r²SCAN gives B1 Co1 Re4 in No. 97 a total spin moment of 0.00 μB/formula unit.